1. HT-TiPtGe: r2SCAN absorption cross section per unit volume of a small sphere in water from 400 to 700 nm 13 μm²/μm³, absorption cross section per unit volume of a small sphere in water from 700 to 1350 nm 3.7 μm²/μm³
2. Au1 Na2 P1 in Cmcm, temperature: 300: derived from AMSET without the carriers' screening of phonons (r2SCAN's bands fitted to HSE06's, with spin-orbit coupling), and from the phonons' Boltzmann equation (r2SCAN) figure of merit zT at 600 K and optimal electron doping, with κ_l scaled from its 300 K value 0.71